Computed values

HfTi₂N (Cmc2₁) by BEEF-vdW → unit-cell volume 240.0 Å³, number of atoms in the cell 16, volume per atom 15.00 Å³
InGaN₂ (P3m1) by DFT-LDA → volume of the unit cell 104.1 Å³, number of formula units Z 2, volume per atom 13.02 Å³
SrPd₅ (P6/mmm) by DFT (PBE) → unit cell volume (6 atoms) 115.5 Å³, volume per atom 19.26 Å³
Pr₃Ni (Pnma) by r2SCAN meta-GGA → volume of the conventional unit cell 473.6 Å³, number of atoms in the cell 16
RuMoWTiO₈ (Pm) by AM05 → unit-cell volume (12 atoms) 129.3 Å³
Cd₂Hg₂SSe₃ (P3m1) by DFT (PBEsol) → cell volume V 222.1 Å³, number of atoms in the cell 8
palmierite-type Sr₃V₂O₈ by r2SCAN meta-GGA → volume of the unit cell (hexagonal axes) 548.2 Å³, number of atoms in the cell 39
V3Nb2Al (P4/mmm) by HSE06 hybrid DFT → conventional cell volume (6 atoms) 90.56 Å³
La2CoNi (R3m) by CHGNet 0.3.0 (machine-learned potential) (remark: doubtful: it relaxed to a cell whose proportions differ from the given one's by over 8%) → cell volume (hexagonal axes, 12 atoms) 305.7 Å³
antiperovskite Ni₃ZnC by DFT-LDA → volume of the unit cell (Z = 1) 50.18 Å³
AgAuO (P4/mmm) by DFT (PBE) → cell volume V (3 atoms) 49.51 Å³, volume per atom 16.50 Å³
Co₂Pd₃PtNi₂ (Amm2) by EAM (force field) → cell volume (Z = 2) 207.9 Å³, volume per atom 12.99 Å³
P₂SSe₂ (Immm) by DFT (PBEsol) → conventional cell volume 187.0 Å³, number of formula units Z 2, volume per atom 18.70 Å³
LaZr₄Zn₈ (P6/mmm) by r2SCAN meta-GGA → cell volume V (Z = 2) 476.6 Å³
AgNCO (P2₁/m) by rev-vdW-DF2 → volume of the unit cell (Z = 2) 119.6 Å³, volume per atom 14.95 Å³
PdIn2 (I4/mcm) by r2SCAN meta-GGA → cell volume (Z = 4) 246.3 Å³